Sr-Ca-Mg compound SrCa3Mg (space group Pm-3m) / r2SCAN / nearest-neighbour Ca–Mg distance: 3.57 angstrom / minimum Ca–Ca interatomic distance: 3.77 angstrom / nearest-neighbour Sr–Ca distance: 3.84 angstrom
C30H38S12 (space group P-1) / r2SCAN+rVV10 / nearest-neighbour C–H distance: 1.08 angstrom / minimum C–C interatomic distance: 1.35 angstrom / nearest-neighbour C–S distance: 1.74 angstrom